DFT results

PbHg5S4Se2 [P3m1]
functional: PBE0
remark: doubtful
calculated bandgap: 1.04 eV

TaVF6 [R-3m]
functional: HSE06
calculated bandgap: 2.08 eV

monoclinic C8H4Br2O2 [C2/c]
functional: HSE06
calculated bandgap: 4.59 eV

orthorhombic B4 O7 V1 [Cmcm]
functional: HSE06
calculated bandgap: 3.72 eV

rhombohedral Ca4 Ni1 S6 [R-3c]
functional: rSCAN
calculated bandgap: 0.51 eV

monoclinic Cl [P21/c]
functional: QSGW
calculated bandgap: 6.38 eV

cubic B6 O12 S1 Zn4 [I-43m]
functional: HSE06
calculated bandgap: 6.54 eV

CdInBr3 [Pnma]
functional: an optimally tuned hybrid with spin-orbit coupling
calculated bandgap: 3.33 eV